Computed values

Calculations on Ni5Sc [#191] with r²SCAN yield a conventional cell volume of 74.94 Å³ and a number of atoms in the cell of 6.
With Stillinger-Weber (force field), we obtain for Cd4HgTe5 [Cm] a cell volume V of 678.5 Å³ and a number of formula units Z of 2.
With GGA-PBE, we obtain for rock-salt NaCl [Fm-3m] a unit cell volume of 184.5 Å³ and a number of formula units Z of 4.
Calculations on C [#227] with r²SCAN yield a unit cell volume (8 atoms) of 45.12 Å³.
Calculations on Au3BN20O56 [#2] with HSE06+D3 yield a volume of the conventional unit cell (Z = 1) of 1032 Å³.
Calculations on Ta4Ni [I4/m] with HSE yield a volume of the unit cell of 167.3 Å³, a number of atoms in the cell of 10 and a volume per atom of 16.73 Å³.
With r²SCAN, we obtain for Ni5V4 [#139] a unit cell volume of 208.8 Å³, a number of formula units Z of 2 and a volume per atom of 11.60 Å³.
With GGA-PBE, we obtain for ReP3 [Pnma] a cell volume V (16 atoms) of 251.0 Å³ and a volume per atom of 15.69 Å³.
Calculations on BiCuCl4 [#12] with PET-OMAD-S+D3(BJ) (machine-learned potential) yield a volume of the unit cell of 277.6 Å³, a number of atoms in the cell of 12 and a volume per atom of 23.13 Å³.
With DFT-LDA, we obtain for SnGe6Si [P3m1] a volume of the conventional unit cell (8 atoms) of 190.0 Å³.
Calculations on Tl4AsBi3 [#215] with HISS yield a unit cell volume (Z = 1) of 296.5 Å³.
Calculations on Ag [#225] with WC yield a cell volume of 67.86 Å³ and a number of atoms in the cell of 4.
Calculations on In2CdTe2Se2 [#5] with GGA-PBEsol yield a unit-cell volume of 440.4 Å³ and a number of formula units Z of 2.
With r²SCAN, we obtain for Tl3La3Se2STe3 [#8] a conventional cell volume (24 atoms) of 836.0 Å³ and a volume per atom of 34.83 Å³.
Calculations on V3UO10 [#2] with r2SCAN+U yield a unit-cell volume of 340.8 Å³ and a number of formula units Z of 2.
With PET-MAD-S 1.6 (machine-learned potential), we obtain for Cd2Mg2S3Se [Pmm2] a unit cell volume of 198.3 Å³ and a number of formula units Z of 1.
Calculations on Cs3CuBr2F3 [P-1] with r²SCAN yield a unit-cell volume of 556.6 Å³ and a number of formula units Z of 2.
With GGA-PBEsol, we obtain for LiZr10CoPd10Pb10 [C222] a unit cell volume of 1325 Å³ and a number of formula units Z of 2.
With MS1, we obtain for SrS2O [#41] a volume of the conventional unit cell (Z = 4) of 381.5 Å³ and a volume per atom of 23.84 Å³.
Calculations on Ca2H2Te [#139] with r²SCAN yield a unit-cell volume of 189.5 Å³ and a number of formula units Z of 2.
With SevenNet-l3i5 (machine-learned potential), we obtain for Rh2AgZn3 [Cmmm] a volume of the unit cell (Z = 2) of 174.1 Å³.
With GGA-PBE, we obtain for Ta3Cu5 [#187] a unit cell volume of 120.3 Å³, a number of formula units Z of 1 and a volume per atom of 15.04 Å³.
Calculations on Al3InAs4 [#69] with MACE-MPA-0 (machine-learned potential) yield a unit-cell volume of 633.3 Å³, a number of formula units Z of 4 and a volume per atom of 19.79 Å³.
With rev-vdW-DF2, we obtain for VTi2S2Se4 [#156] a unit-cell volume of 180.4 Å³ and a number of formula units Z of 1.
With PBE+D3(BJ), we obtain for Ti2S3Se [#156] a conventional cell volume of 115.1 Å³, a number of formula units Z of 1 and a volume per atom of 19.19 Å³.
Calculations on Ag3Pt [#221] with GGA-PBEsol yield a cell volume (Z = 1) of 64.42 Å³ and a volume per atom of 16.11 Å³.
Calculations on BaZn2P2 [I4/mmm] with MS1 yield a cell volume V of 214.0 Å³ and a number of formula units Z of 2.
Calculations on Be3Fe [#166] with r²SCAN yield a volume of the unit cell (hexagonal axes, Z = 9) of 307.8 Å³.
With PET-OMat-S (machine-learned potential), we obtain for α-quartz SiO2 a unit cell volume of 119.6 Å³, a number of formula units Z of 3 and a volume per atom of 13.29 Å³.
Calculations on Cs6PoCl4 [#63] with r2SCAN+rVV10 yield a unit cell volume of 1967 Å³ and a number of atoms in the cell of 44.
Calculations on ZnHg3SSe3 [#160] with GGA-PBE yield a volume of the conventional unit cell (hexagonal axes, 24 atoms) of 666.3 Å³.
With r²SCAN, we obtain for ordered Ge0.25Si0.75O2 [#12] a cell volume V of 196.0 Å³ and a number of atoms in the cell of 24.